Computed values

| crystal | space group | method | result |
|---|---|---|---|
| cotunnite-type calcium hydride | - | TPSS | volume of the unit cell (12 atoms) 139.6 Å³ |
| HgSbI3 | No. 148 | r2SCAN+rVV10 | volume of the unit cell (hexagonal axes, 30 atoms) 1303 Å³; volume per atom 43.42 Å³ |
| PdNb | No. 51 | rev-vdW-DF2 | volume of the unit cell (4 atoms) 65.25 Å³; volume per atom 16.31 Å³ |
| GaAlTe2 | No. 8 | LDA | volume of the unit cell 712.1 Å³; number of atoms in the cell 24 |